Calculated properties

r2SCAN gives Zr2Co2Ni (Immm) (-0.8% biaxial strain in the (001) plane) a lattice constant a of 3.923 angstrom, a b of 4.992 angstrom, a length of lattice vector c of 7.559 angstrom, a density ρ of 8.054 g/cm3, a ⟨d_NN⟩ of 2.426 angstrom and a minimum distance from Co to its nearest neighbors of 2.274 angstrom.